First-principles data

We ran r²SCAN+SOC on TaAlF6 [Fm-3m] and found that its cell volume V (32 atoms) is 764.7 Å³ and its volume per atom is 23.90 Å³. We ran r²SCAN+D4 on Li6AsI3 [P63mc] and found that its volume of the unit cell is 518.0 Å³, its number of atoms in the cell is 20 and its volume per atom is 25.90 Å³. When RbSrAu10 [P6/mmm] is calculated with SevenNet-0 (machine-learned potential), the cell volume (12 atoms) is 271.1 Å³. When VW3 [Immm] is calculated with SevenNet-l3i5 (machine-learned potential), the unit cell volume is 124.2 Å³, the number of atoms in the cell is 8 and the volume per atom is 15.53 Å³.